When CaYMg2Au4 [P4/mmm] is calculated with r²SCAN, the energy above hull is 34 meV/atom, the cohesive energy is 3.66 eV/atom, the states at Fermi level is 0.52 per eV per atom, the unenhanced Sommerfeld coefficient is 9.84 mJ/(mol K²), the density is 9.71 g/cm³ and the formation energy with spin-orbit coupling is -0.755 eV/atom.

We ran PBEsol+DMFT on Co$_{2}$Pd$_{2}$Ni$_{3}$ [C2/m, #12] and found that its electronic heat capacity coefficient γ is 181.93 mJ/(mol K²).